Computed values

At the HSE06 level, Y2(SO4)3 [C2/c] shows a calculated E_gap of 7.38 eV.

According to r²SCAN, Ca₂Ir₅B₄ [No. 69] has a modulus of rigidity (G) of 109 GPa, a modulus of elasticity of 278 GPa, a Poisson coefficient of 0.27, a density of 11.8 g/cc, a bulk modulus B of 200 GPa and a universal anisotropy index A^U of 0.23.

According to r2SCAN+rVV10, C9H7NO4 [P21] has a hole effective mass at 2° from the a axis of 2.7 m_e and a mh at 2° to the (001) plane normal of 48 m_e.

At the HSE06 level, a Hᵢ center in MgAs₄ [No. 92] shows a (−/+) transition level above the valence band of 1.16 eV and a (−/+) transition level below the conduction band of 0.31 eV.

According to r²SCAN, MgAg₆Ga₅ [No. 12] has an EFG tensor eigenvalue Vzz for Mg of -1.04 ×10²¹ V/m², a Mg quadrupolar asymmetry parameter ηQ of 0.17, a size of the Mg NMR quadrupolar coupling CQ of 5.02 MHz and a highest Mg NQR frequency of 1.50 MHz.

According to PBEsol, Ca₃Cd₂Cu₂As₄ [No. 164] (-0.75% biaxial strain in the (11-20) plane) (remark: without LO-TO splitting) has a maximum zone-center phonon frequency (no LO-TO splitting) of 242 cm⁻¹.

According to r²SCAN, La2Zn5Al [Cmcm] has a spectral width of the indefinite-permittivity range of 0.00 eV and a mean ε2 over 800–2500 nm (interband only, no Drude term) of 43.

According to r2SCAN+U, Li₄NiTiO₆ [No. 5] has a NN Ni–O separation of 1.88 Å, a NN Ti–O separation of 1.95 Å and a NN Li–O separation of 1.99 Å.

At the r²SCAN level, TiRhIr2Al4 [R-3m] shows a mean Bader atomic volume of titanium of 10.7 Å3, a mean Bader atomic volume of rhodium of 20.5 Å3, a mean Bader atomic volume of iridium of 29.0 Å3 and a mean Bader atomic volume of aluminum of 5.5 Å3.

According to r2SCAN+rVV10, Ag₂SnTe₃ [No. 12] has a density of 7.58 g/cc, an energy above the convex hull of competing phases of 24 meV atom⁻¹, a cohesive energy of 3.02 eV atom⁻¹ and a DOS at EF of 0.54 per eV per atom.

According to r²SCAN, Ti₃TaN [No. 221] has an enthalpy of formation of -0.80 eV atom⁻¹.

At the HSE06 level, TlMnSnBr₆ [No. 149] shows a calculated min. direct gap of 0.90 eV and a calculated electronic band gap Eg with SOC included of 0.78 eV.

According to r²SCAN, Co₂RhPt₃ [No. 65] has a ⟨q_Bader⟩(Co) of 0.62 e, a ⟨q_Bader⟩(Rh) of 0.12 e and a ⟨q_Bader⟩(Pt) of -0.45 e.

At the r2SCAN+U level, FeVO₄ [No. 63] shows a site-averaged Fe spin moment (incl. induced contributions) of 5 μ_B.

At the CAM-B3LYP level, Sr₂LuO₃F [No. 129] shows a calculated E_gap of 7.59 eV.

At the r2SCAN+rVV10 level, As₂₃Ge₅Se₇₂ glass (remark: a learned potential made the glass) shows a cv (harmonic, 500 K) of 0.315 kJ/(kg K) and a cv (harmonic, 600 K) of 0.317 kJ/(kg K).

According to r²SCAN, Mg₁₄NbZn [No. 38] has a calculated E_gap of 0.00 eV.

According to r²SCAN, CaGa2Al [Pnma] has a 4s-projected electron count per Ga site in the occupied bands of 1.1, an EF-referenced center of mass of the occupied Ga 4s partial DOS of -6.51 eV, a 4p-projected electron count per Ga site in the occupied bands of 2.6, an EF-referenced center of mass of the occupied Ga 4p partial DOS of -2.69 eV, a 3p-projected electron count per Al site in the occupied bands of 2.2 and an EF-referenced center of mass of the occupied Al 3p partial DOS of -3.42 eV.

According to PBEsol, the (100) surface of PtCuAl4 [C2/m] (13.4 Å film) has a DOS within ~0.2 eV of EF of 0.394 states/eV per atom.

At the r2SCAN+rVV10 level, C₁₀H₉NO₃S [No. 2] shows a mean Bader atomic volume of carbon of 10.2 Å3, a mean Bader atomic volume of hydrogen of 6.4 Å3, a mean Bader atomic volume of oxygen of 19.1 Å3, a mean Bader atomic volume of nitrogen of 11.3 Å3 and a mean Bader atomic volume of sulfur of 5.9 Å3.

According to r2SCAN+rVV10, GeTe [No. 156] has an interband ε2 at 3 eV of 17 and an interband ε2 at 5 eV of 11.

At the r²SCAN level, rocksalt CaS [No. 225] shows a 3p-projected electron count per S site in the occupied bands of 5.4 and an occupied S 3p band centre relative to the VBM of -1.42 eV.

According to r2SCAN+rVV10, SrCaAsI [No. 160] has a NN Ca–As separation of 2.93 Å, a NN Sr–As separation of 3.05 Å and a NN Ca–I separation of 3.42 Å.

At the r²SCAN level, Ca₂Rh₅B₄ [No. 69] shows an electron-phonon coupling strength of 0.70, a Σλ_ν/λ for the three lowest phonon branches (ν = 1–3) of 13 %, a superconducting critical temperature Tc of 7.5 K, a superconducting critical temperature Tc (anisotropic calculation) of 10 K, a McMillan superconducting critical temperature of 8.5 K and a critical temperature Tc estimated with the Allen–Dynes equation of 8.8 K.

According to r²SCAN, Sc₄IrZn₂Al [No. 166] has a Sc 3d projected DOS at the Fermi level (states/eV per Sc atom) of 0.74, an Ir 5d projected DOS at the Fermi level (states/eV per Ir atom) of 0.15, a Zn 3d projected DOS at the Fermi level (states/eV per Zn atom) of 0.018 and an Al 3p projected DOS at the Fermi level (states/eV per Al atom) of 0.29.

At the HSE06 level, ZnGa4P4S [R3m] (temperature: 300) shows a largest principal value of the lattice thermal conductivity tensor at room temperature (HSE06, phonon BTE) of 36.84 W/m·K, a Tr(κL)/3 of the isotope-pure crystal at room temperature from the phonon Boltzmann equation with HSE06 of 37.12 W/m·K, a HSE06-BTE ratio of four-phonon to total scattering for heat-conducting modes at room temperature of 10.1 %, a phonon mean-free-path at a normalised accumulated thermal conductivity of 0.5 at room temperature (Peierls–Boltzmann equation, HSE06) of 473.1 nm, a lattice thermal conductivity κa at room temperature (Boltzmann transport, HSE06 hybrid functional) of 36.84 W/m·K and a phononic thermal conductivity κph parallel to the crystallographic b axis at room temperature from the BTE at the HSE06 level of 36.84 W/m·K.

According to r²SCAN, La₃Pd₂Zn₄ [No. 12] has a spectral width of the indefinite-permittivity range of 0.00 eV and a mean ε2 over 800–2500 nm (interband only, no Drude term) of 49.

At the r2SCAN with HSE06 band edges level, Mg on In's site in AgIn5S8 [F-43m] (site 4c at 0.25 0.25 0.25, in the growth that favours it most) (remark: further charges may be stable) shows a formation energy at the VBM for charge state +3 of 1.47 eV, a formation energy at the VBM for charge state +2 of 0.89 eV, a formation energy at the VBM for charge state +1 of 0.65 eV and a formation energy at the VBM for charge state -1 of 1.01 eV.

At the the study of a defect (r2SCAN, against HSE06's band edges) level, interstitial H in ZnBe3Te4 [Pmn21] shows a defect formation energy E_f (EF at midgap, most favorable chemical potentials) of 1.59 eV.

At the r²SCAN level, K₂NaNpO₅ [No. 71] shows a size of the Na NMR quadrupolar coupling CQ of 2.03 MHz, a highest Na NQR frequency of 1.02 MHz, an EFG tensor eigenvalue Vzz for Np of -52.7 ×10²¹ V/m² and a Np quadrupolar asymmetry parameter ηQ of 0.09.

According to HSE06 with r2SCAN's spin-orbit shift, MoSi2N4 on WSTe has a calculated Eg(bottom layer) of 1.649 eV and a calculated Eg(top layer) of 2.396 eV.

According to r²SCAN, TiPtGa₂ [No. 63] has an average volume per atom of 15.8 Å³ per atom.